Within dielectric-dependent PBE0, a-Tb2O3 in contact with 4H-SiC (remark: a learned potential made the glass; 4f levels left out) is found to have a computed insulator gap of 5.160 eV.